PBEsol+SOC gives YMg2ZrAu4 (space group P4/mmm, No. 123) a transition temperature Tc calculated with μ* set to 0.10 of 2.7 K and a transition temperature Tc calculated with μ* set to 0.16 of 1.6 K.

r2SCAN+rVV10 shifted to the HSE06 gap gives PdPaI6 (space group C2/m, No. 12) a n∞ of 2.85, an electronic dielectric constant of 8.13, a birefringence Δn at long wavelengths of 1.233, a Δn(589 nm) of 2.540, an absorption threshold for vertical transitions at α = 1 μm⁻¹ of 1.34 eV and a calculated onset–gap separation (E_onset − E_gap) of 0.04 eV.